First-principles data

We ran DFT-r2SCAN on Sc6MgIn in P4/mmm, No. 123 and found that its wavelength (dip in reflectance) is 480 nm and its reflectance (dip in reflectance) is 39 %.

We ran DFT-r2SCAN on V4Mn5Al in P4/mmm, No. 123 and found that its energy of formation is -0.26 eV per atom.

When a film of cubic PbS(100) on tetragonal Ba3In2O6(001) is calculated with r²SCAN+rVV10 with HSE06 band edges, the valence offset (film less substrate) is 2.27 eV.

We ran r²SCAN+rVV10 on fcc Cu(100) grown on orthorhombic YCuS2(100), fit 2 (remark: this method failed a lab check: work of separation) and found that its work of separation is 1.27 J/m².

We ran SevenNet-l3i5+D3(BJ) (machine-learned potential) on Mg3ZnO4 in P3m1 and found that its volume is 12.0 Å³ per atom.

We ran r²SCAN+rVV10 on La6OsCl10 in P-1 and found that its elastic constant (C44) is 19.4 GPa, its elastic constant (C55) is 16.4 GPa, its elastic constant (C66) is 10.7 GPa, its elastic constant (C14) is 2.9 GPa, its elastic constant (C15) is -1.0 GPa and its elastic constant (C16) is -5.2 GPa.

When CsHgGa2Br8 in R-3, No. 148 is calculated with r²SCAN+rVV10, the nearest neighbours (Ga–Br) is 2.33 Å, the nearest neighbours (Hg–Br) is 3.10 Å and the nearest neighbours (Cs–Br) is 3.77 Å.

When SrRh4P2 in P42/mnm, No. 136 is calculated with DFT-r2SCAN, the field gradient Vzz (Sr) is -5.92 ×10²¹ V/m², the field gradient's asymmetry (Sr) is 0.35, the quadrupole coupling size (Sr) is 43.7 MHz, the highest NQR line (Sr) is 7.20 MHz, the field gradient Vzz (Rh) is -6.18 ×10²¹ V/m² and the field gradient's asymmetry (Rh) is 0.63.

We ran DFT-r2SCAN on UPdSb in P63/mmc and found that its magnetisation is 0.49 T and its spin polarisation at Fermi level is 95 %.

When RbTl2GaF6 in P21/c, No. 14 is calculated with DFT-r2SCAN, the energy above hull is 8 meV/atom, the cohesive energy is 3.89 eV/atom, the density is 6.17 g/cm³ and the formation energy with spin-orbit coupling is -2.547 eV/atom.

When the vacancy-hafnium pair (V_Si–Hf_Si) in β-silicon nitride is calculated with DFT-HSE06 (remark: Hf_Si–v_Si(0) can rearrange into a lower defect; the host may rearrange around Hf_Si–v_Si(0); Hf_Si–v_Si can rearrange into a lower defect; shallow levels aren't counted), the highest stable charge is 0 e.

When TmRu4B4 in I41/acd, No. 142 is calculated with DFT-r2SCAN, the mean Bader basin volume (Tm) is 13.3 Å³, the mean Bader basin volume (Ru) is 14.6 Å³ and the mean Bader basin volume (B) is 7.8 Å³.

When FeTaO4 in Cmmm is calculated with r²SCAN+U, the electrons per atom (filled shells, Fe 3d) is 5.6, the band centre from the valence band top (filled shells, Fe 3d) is -5.85 eV, the electrons per atom (filled shells, Ta 5d) is 2.3, the band centre from the valence band top (filled shells, Ta 5d) is -4.23 eV, the electrons per atom (filled shells, O 2p) is 5.0 and the band centre from the valence band top (filled shells, O 2p) is -2.87 eV.

When Zr3NiCuAuAl3 in P-6, No. 174 is calculated with DFT-r2SCAN, the elastic constant (C11) is 226 GPa, the elastic constant (C12) is 87.5 GPa, the elastic constant (C13) is 113 GPa, the elastic constant (C33) is 195 GPa and the elastic constant (C44) is 108 GPa.

We ran r²SCAN+U on tetragonal Ba2CoSi2O7 and found that its electrons per atom (filled shells, O 2p) is 5.3 and its band centre from the valence band top (filled shells, O 2p) is -3.17 eV.

We ran DFT-r2SCAN on NiSbSe in Pmn21, No. 31 and found that its log moment slope with log volume is 9.07 and its hydrostatic bulk modulus is 93.1 GPa.

When Ag2HgGeS2Se2 in Fmm2 is calculated with DFT-r2SCAN, the energy of formation is -0.27 eV per atom.

When Cs2WSiN4 in F-43m, No. 216 is calculated with DFT-r2SCAN, the theoretical band gap is 2.88 eV.

We ran DFT-r2SCAN on FeRh5Al4 in P4/mmm, No. 123 and found that its states at the Fermi level per eV per atom of its element (Fe 3d) is 0.69, its states at the Fermi level per eV per atom of its element (Rh 4d) is 0.26 and its states at the Fermi level per eV per atom of its element (Al 3p) is 0.11.

When K2Ba3Fe8Co2As10 in C2/m, No. 12 (u: 6.9, double counting: fixed, bands: r2scan, kelvin: 600) is calculated with r²SCAN+DMFT at 600 K with U = 6.9 eV and a fixed double counting, the magnetic ions' share of the states at the poorer edge of the gap by DMFT, taken as 0 if there is no gap or a wide band sets it is 0.00 %.

When SnMoO2 in P2/c, No. 13 is calculated with r²SCAN+U, the nearest neighbours (Mo–O) is 2.15 Å and the nearest neighbours (Sn–O) is 2.29 Å.

We ran DFT-r2SCAN on TaMo7(105) surface in Immm, No. 71 and found that its work function is 3.89 eV.

We ran DFT-r2SCAN on antifluorite dirhodium phosphide and found that its nearest neighbours (Rh–P) is 2.38 Å.

We ran DFT-PBEsol on In2Ga3Al3As8 in P3m1, No. 156 (-1.6% biaxial strain in the (10-10) plane) and found that its energy relative to the unstrained cell is 5.459 meV/atom and its mean in-plane stress, positive in tension is -2.234 GPa.